DFT results

r2SCAN run on Mg3Pd4Zn4 (I4/mmm) finished: mean Mg Bader volume = 5.7 Å3, mean Pd Bader volume = 22.4 Å3, mean Zn Bader volume = 15.0 Å3
r2SCAN with HSE06 band edges run on orthorhombic MgGeN2 (Pna21), Fe on Mg's site finished: unpaired electron number in the q = +1 state = 5, unpaired electron number in the q = 0 state = 4